Simulation summary

DFT (PBE) predicts that Hg$_2$Pb in Fd-3m has a volume of the unit cell of 660.7 Å³, a number of formula units Z of 8 and a volume per atom of 27.53 Å³. rVV10 gives ZrSn$_2$Se$_6$ in R-3 a cell volume (hexagonal axes, Z = 3) of 728.7 Å³. r2SCAN meta-GGA gives PdNi$_6$AgIn$_4$ in Pmm2 a cell volume V of 196.3 Å³ and a number of atoms in the cell of 12. r2SCAN meta-GGA gives PbHgSTe in P3m1 a volume of the conventional unit cell of 139.8 Å³ and a number of formula units Z of 1. r2SCAN meta-GGA gives HfNb$_2$O$_5$ in P-1 a volume of the unit cell (64 atoms) of 898.6 Å³. r2SCAN meta-GGA gives SnPbHgO$_2$Cl$_2$ in Cm a volume of the conventional unit cell (14 atoms) of 307.8 Å³ and a volume per atom of 21.98 Å³. r2SCAN meta-GGA predicts that Zn2SnTe2Se2 in P2 has a unit cell volume (Z = 1) of 202.7 Å³. r2SCAN meta-GGA gives TiNbSe$_4$ in P2/m a unit-cell volume of 138.5 Å³ and a number of formula units Z of 1. r²SCAN+rVV10 predicts that C6H8N12Zn in P-1 has a unit-cell volume of 549.7 Å³, a number of atoms in the cell of 54 and a volume per atom of 10.18 Å³. SevenNet-l3i5 (machine-learned potential) predicts that AgInTe2 in I-42d has a unit-cell volume (Z = 4) of 562.3 Å³ and a volume per atom of 35.14 Å³. r2SCAN meta-GGA gives Sc2Mn3Si4 in P21/c a unit cell volume of 261.5 Å³ and a number of formula units Z of 2. SevenNet-l3i5 (machine-learned potential) gives BaPbTi$_2$O$_6$ in P4/mmm a unit cell volume of 128.3 Å³ and a number of formula units Z of 1.